Calculated properties

- ScCsS2 (C2/c, #15): HSE06 hybrid DFT cell volume (Z = 4) 598.1 Å³
- Zr4C2SbS (P-6m2, #187): HSE06 hybrid DFT cell volume (Z = 1) 131.9 Å³
- cobalt(II) fluoride (P4_2/mnm, #136): MACE-MPA-0 (machine-learned potential) cell volume 74.66 Å³, number of atoms in the cell 6, volume per atom 12.44 Å³
- In2SrP2 (P6_3/mmc, #194): r²SCAN+rVV10 cell volume (10 atoms) 260.8 Å³, volume per atom 26.08 Å³